DFT results

Ge3S4Sc8Se (space group R-3m, #166) / r2SCAN meta-GGA / elastic constant C11: 163 GPa / elastic constant C12: 46.9 GPa / elastic constant C13: 56.5 GPa / elastic constant C33: 155 GPa / elastic constant C44: 73.9 GPa / elastic constant C14: -14.1 GPa
TmAgTe2 (space group P-421m) / r2SCAN+rVV10 / elastic constant C11: 74.3 GPa / elastic constant C12: 36.5 GPa / elastic constant C13: 41.2 GPa / elastic constant C33: 69.4 GPa / elastic constant C44: 29.8 GPa / elastic constant C66: 40.7 GPa
CLaRu2Zn2 (space group P4/mmm, #123) / r2SCAN meta-GGA / elastic constant C11: 340 GPa / elastic constant C12: 106 GPa / elastic constant C13: 79.9 GPa / elastic constant C33: 231 GPa / elastic constant C44: 73.7 GPa / elastic constant C66: 101 GPa
B6GaO12PZn3 (space group R3m, #160) / r2SCAN meta-GGA / elastic constant C11: 331 GPa / elastic constant C12: 132 GPa / elastic constant C13: 129 GPa / elastic constant C33: 337 GPa / elastic constant C44: 96.0 GPa / elastic constant C14: 9.0 GPa
AgIn2Mg6 (space group P-62m, #189) / r2SCAN meta-GGA / elastic constant C11: 94.9 GPa / elastic constant C12: 30.3 GPa / elastic constant C13: 34.3 GPa / elastic constant C33: 60.5 GPa / elastic constant C44: 15.1 GPa
AgCoO8S2 (space group P-1, #2) / r2SCAN+U / elastic constant C11: 121 GPa / elastic constant C12: 37.7 GPa / elastic constant C13: 30.0 GPa / elastic constant C22: 108 GPa / elastic constant C23: 28.3 GPa / elastic constant C33: 39.8 GPa
BPdPt (space group P2/m, #10) / r2SCAN meta-GGA / elastic constant C46: 5.8 GPa
MgPdRhTi (space group F-43m, #216) / r2SCAN meta-GGA (remark: elastically unstable) / elastic constant C11: 139 GPa / elastic constant C12: 166 GPa / elastic constant C44: 64.9 GPa
Ca2NSn (space group Cmcm, #63) / r2SCAN meta-GGA / elastic constant C11: 113 GPa / elastic constant C12: 25.6 GPa / elastic constant C13: 39.3 GPa / elastic constant C22: 84.6 GPa / elastic constant C23: 33.6 GPa / elastic constant C33: 105 GPa
La2N2S (space group C2/c) / r2SCAN meta-GGA / elastic constant C11: 158 GPa / elastic constant C12: 62.2 GPa / elastic constant C13: 59.3 GPa / elastic constant C22: 155 GPa / elastic constant C23: 46.1 GPa / elastic constant C33: 178 GPa
KNb4O6 (space group P4/mmm) / r2SCAN meta-GGA / elastic constant C11: 456 GPa / elastic constant C12: 87.4 GPa / elastic constant C13: 96.4 GPa / elastic constant C33: 317 GPa / elastic constant C44: 72.2 GPa / elastic constant C66: 111 GPa
AsF6H3O (space group P-1, #2) / r2SCAN+rVV10 / elastic constant C44: 15.0 GPa / elastic constant C55: 12.8 GPa / elastic constant C66: 20.6 GPa / elastic constant C14: -1.9 GPa / elastic constant C15: -2.2 GPa / elastic constant C16: 8.7 GPa
KNdO8S2 (space group P-1, #2) / r2SCAN meta-GGA / elastic constant C44: 34.5 GPa / elastic constant C55: 29.4 GPa / elastic constant C66: 30.5 GPa / elastic constant C14: -10.1 GPa / elastic constant C15: 5.2 GPa / elastic constant C16: -2.2 GPa
Se3Ta (space group Pmmn, #59) / r2SCAN+rVV10 (remark: elastically unstable) / elastic constant C11: 172 GPa / elastic constant C12: 42.8 GPa / elastic constant C13: 10.1 GPa / elastic constant C22: 149 GPa / elastic constant C23: 16.0 GPa / elastic constant C33: 38.3 GPa
C6H12O4S (space group P2_1, #4) / r2SCAN+rVV10 / elastic constant C11: 29.1 GPa / elastic constant C12: 13.5 GPa / elastic constant C13: 12.6 GPa / elastic constant C22: 69.8 GPa / elastic constant C23: 13.1 GPa / elastic constant C33: 31.4 GPa
Fe-1212 (Cu2FeO7Sr2Y) (space group Ima2, #46) / r2SCAN+U / elastic constant C44: 68.8 GPa / elastic constant C55: 50.9 GPa / elastic constant C66: 53.0 GPa
AlCuMg2Pd2Y3 (space group Amm2, #38) / r2SCAN meta-GGA / elastic constant C11: 99.7 GPa / elastic constant C12: 69.9 GPa / elastic constant C13: 72.3 GPa / elastic constant C22: 112 GPa / elastic constant C23: 48.7 GPa / elastic constant C33: 103 GPa
AgGa2Sr8 (space group C2/m, #12) / r2SCAN meta-GGA / elastic constant C44: 16.0 GPa / elastic constant C55: 6.8 GPa / elastic constant C66: 17.0 GPa / elastic constant C15: -3.4 GPa / elastic constant C25: -0.1 GPa / elastic constant C35: -2.4 GPa
CdMg2O3 (space group Cc, #9) / r2SCAN meta-GGA / elastic constant C46: -21.3 GPa
AlNiPdPt (space group Pmmm, #47) / r2SCAN meta-GGA / elastic constant C44: 116 GPa / elastic constant C55: 121 GPa / elastic constant C66: 120 GPa
BiCa2GaO6 (space group P2_1/c, #14) / r2SCAN meta-GGA / elastic constant C46: 7.4 GPa
HfSn2Zr9 (space group P4/mmm, #123) / r2SCAN meta-GGA / elastic constant C11: 124 GPa / elastic constant C12: 87.8 GPa / elastic constant C13: 86.9 GPa / elastic constant C33: 131 GPa / elastic constant C44: 64.5 GPa / elastic constant C66: 79.4 GPa
C5H8N6O (space group P-1, #2) / r2SCAN+rVV10 / elastic constant C44: 11.5 GPa / elastic constant C55: 20.5 GPa / elastic constant C66: 17.5 GPa / elastic constant C14: 2.5 GPa / elastic constant C15: -4.5 GPa / elastic constant C16: 23.8 GPa
Ag4Ca2InSn3 (space group P-4m2, #115) / r2SCAN meta-GGA / elastic constant C11: 68.6 GPa / elastic constant C12: 43.4 GPa / elastic constant C13: 58.5 GPa / elastic constant C33: 88.5 GPa / elastic constant C44: 17.4 GPa / elastic constant C66: 24.4 GPa
FeNi4Ti5 (space group P4/mmm, #123) / r2SCAN meta-GGA / elastic constant C11: 214 GPa / elastic constant C12: 102 GPa / elastic constant C13: 124 GPa / elastic constant C33: 224 GPa / elastic constant C44: 48.8 GPa / elastic constant C66: 60.1 GPa
PdPt2Ta (space group Pmmn, #59) / r2SCAN meta-GGA / elastic constant C44: 103 GPa / elastic constant C55: 78.2 GPa / elastic constant C66: 62.9 GPa
MoSc (space group Imma, #74) / r2SCAN meta-GGA / elastic constant C44: 42.6 GPa / elastic constant C55: 51.0 GPa / elastic constant C66: 58.6 GPa
O6Re2Sb (space group C2/c, #15) / r2SCAN meta-GGA / elastic constant C11: 304 GPa / elastic constant C12: 86.0 GPa / elastic constant C13: 50.6 GPa / elastic constant C22: 262 GPa / elastic constant C23: 174 GPa / elastic constant C33: 330 GPa
La6As2Te3S (space group C2/m) / r2SCAN+rVV10 / elastic constant C46: -11.5 GPa
Co2Fe (space group P-3m1, #164) / r2SCAN meta-GGA / elastic constant C11: 355 GPa / elastic constant C12: 143 GPa / elastic constant C13: 100 GPa / elastic constant C33: 404 GPa / elastic constant C44: 88.5 GPa / elastic constant C14: -35.2 GPa
Ba2Ga2Mg3 (space group C2/m, #12) / r2SCAN meta-GGA / elastic constant C11: 55.3 GPa / elastic constant C12: 7.2 GPa / elastic constant C13: 24.8 GPa / elastic constant C22: 72.1 GPa / elastic constant C23: 15.5 GPa / elastic constant C33: 44.3 GPa
As2Mo (space group C2/m, #12) / r2SCAN meta-GGA / elastic constant C46: 29.1 GPa